Simulation summary

Compound	Space group	Functional	Result
MgCu₂Zn₄ intermetallic	I4/mmm	PBEsol	unit-cell volume 196.5 Å³; number of formula units Z 2; volume per atom 14.04 Å³
Sn₄SSeTe₂	C2/m	PBEsol	conventional cell volume 443.4 Å³; number of formula units Z 2